Simulation summary

PET-OMat-S (machine-learned potential) run on L10 AuCu (P4/mmm), +1.5% biaxial strain in the (001) plane, other dimensions held finished: lowest q = 0 optical phonon frequency ν_opt (minus sign if imaginary) = 138.3 cm-1
PET-OMat-S (machine-learned potential) run on Hf2TiCN2 (P3m1) finished: lowest q = 0 optical phonon frequency ν_opt (minus sign if imaginary) = 96.47 cm-1